Simulation summary

Crystal	Symmetry	Case	Functional	Remark	Result
Mg2InSbN4	Pmn21	As substituting for Sb, 1 in 4	LDA	-	computed largest energy gap near the Fermi level 1.264 eV; computed HOMO-LUMO gap 1.264 eV
RbMgAuTe$_{2}$	C2/m	-	DD-RSH-CAM	-	computed largest energy gap near the Fermi level 3.381 eV; computed HOMO-LUMO gap 3.381 eV
Ca2Zn2As3	P-1	-	HSE06	-	computed largest energy gap near the Fermi level 0.825 eV; computed HOMO-LUMO gap 0.825 eV
CdSnSiO$_{5}$	C2/c	neutral point defect V$_{Si}$, supercell of 48 atoms	DD-RSH-CAM	doubtful	computed largest energy gap near the Fermi level 2.328 eV
Pb$_{3}$ZnSTe$_{3}$	Amm2	point defect Cl$_{S}$, 1 out of 4	HSE06	-	computed largest energy gap near the Fermi level 1.286 eV; computed HOMO-LUMO gap 0.000 eV
PbZnSe2	P63mc	Ga substituting for Pb, 1 in 8	DD-r²SCANH	-	computed largest energy gap near the Fermi level 0.922 eV; computed HOMO-LUMO gap 0.922 eV; total magnetic moment per cell 1 μ_B; maximum spin magnetic moment on a single atom 0.294 μ_B
Ga2STe2	Imm2	-	mBEEF	-	computed largest energy gap near the Fermi level 1.928 eV; computed HOMO-LUMO gap 1.928 eV
Ca$_{3}$C$_{3}$Cl$_{2}$	Cmcm	-	r²SCAN+D3(BJ)-ATM	-	computed largest energy gap near the Fermi level 1.539 eV; computed HOMO-LUMO gap 1.539 eV
Ba$_{2}$SiSSe$_{3}$	P2$_{1}$/m	-	HSE06	-	computed largest energy gap near the Fermi level 3.365 eV; computed HOMO-LUMO gap 3.365 eV
ZrSn$_{2}$O$_{6}$	P$\bar{3}$1m	neutral point defect V$_{O}$, supercell of 27 atoms	HSE06	-	computed largest energy gap near the Fermi level 2.941 eV; computed HOMO-LUMO gap 2.941 eV
Sr2RuAlO6	Fm-3m	-	HSE06	not the ground state	computed largest energy gap near the Fermi level 1.807 eV; computed HOMO-LUMO gap 1.807 eV; maximum spin magnetic moment on a single atom 2.067 μ_B
Na$_{2}$LiIrCl$_{6}$	R3	-	mBJ	-	computed largest energy gap near the Fermi level 3.124 eV; computed HOMO-LUMO gap 3.124 eV